Sc4Si3Se (Cmcm, #63) | r2SCAN | net moment per formula unit: 0.00 μB
BaAgSb (P63/mmc) | r2SCAN+rVV10 | magnetic moment per formula unit: 0.00 μB
In2SiO5 (Pnnm) | PBE0 | net magnetic moment: 0.00 μB per formula unit
Rb2AgP (Cmcm, #63) | r2SCAN+rVV10 | total magnetic moment: 0.00 μB/formula unit
Sc2CBr2 (R-3m, #166) | r2SCAN+D4 | magnetic moment: 0.00 μB per formula unit
CoNi2In3 (P4/mmm, #123) | HSE06 (remark: another spin order may be lower) | total spin moment per formula unit: 1.68 μB
B-type Gd2O3 | r2SCAN (remark: other calculations of this phase find no net moment) | net magnetic moment: 14.0 μB per formula unit
K2Na2Mn3O6 (P-1, #2) | PBE+U | total magnetic moment: 0.00 μB per formula unit